Simulation summary

NbLiO$_{3}$ (space group P2$_{1}$/c), ε_[100] = -0.75%, uniaxial by HSE → theoretical smallest direct gap 4.952 eV; vs experiment: unstrained NbLiO3 (R3c): smallest direct gap = 4.0 eV (single crystal, 298 K, direct transition)